Simulation summary

Q: What does rVV10 give for C₇H₆P₂ (space group P2₁, monoclinic)?
A: The volume of the unit cell (Z = 2) is 349.5 Å³ and the volume per atom is 11.65 Å³.

Task: estimate the OFR2 result for NpAsS (space group P4/nmm, tetragonal).
Answer: volume of the unit cell 121.4 Å³, number of atoms in the cell 6 and volume per atom 20.23 Å³

Q: What does PET-OMAD-S (machine-learned potential) give for scheelite-type CaMoO₄ (space group I4₁/a, tetragonal)?
A: The volume of the unit cell (24 atoms) is 306.2 Å³.

Q: What does HSE06 give for KZnAuSe₂ (space group Cmme, orthorhombic)?
A: The volume of the unit cell (20 atoms) is 553.4 Å³.

Task: estimate the PBEsol result for Cu₂CdSiS₂Se₂ (space group C2, monoclinic).
Answer: volume of the unit cell 323.2 Å³, number of atoms in the cell 16 and volume per atom 20.20 Å³

Q: What does PBE+D3(BJ) give for chalcopyrite In₀.₅Ga₀.₅Sb?
A: The volume of the unit cell is 513.3 Å³, the number of atoms in the cell is 16 and the volume per atom is 32.08 Å³.

Q: What does PBEsol give for WTa (space group Cmm2, orthorhombic)?
A: The volume of the unit cell (Z = 8) is 264.7 Å³.

Task: estimate the HSE06 result for Ag₂ZnSnO₄ (space group Pc, monoclinic).
Answer: volume of the unit cell 245.4 Å³ and number of atoms in the cell 16

Q: What does r2SCAN+rVV10 give for RbAuI3 (space group C2/m)?
A: The volume of the unit cell is 794.8 Å³ and the number of formula units Z is 4.

Q: What does r2SCAN+rVV10 give for Rb₂MgGeCl₆ (space group Pmc2₁, orthorhombic)?
A: The volume of the unit cell is 532.6 Å³ and the number of atoms in the cell is 20.

Q: What does LDA give for InCuSb (space group F-43m)?
A: The volume of the unit cell is 251.5 Å³ and the number of atoms in the cell is 12.

Task: estimate the HSE06 result for Pt₄Pd₃Al (space group I4/mmm, tetragonal).
Answer: volume of the unit cell (Z = 2) 235.7 Å³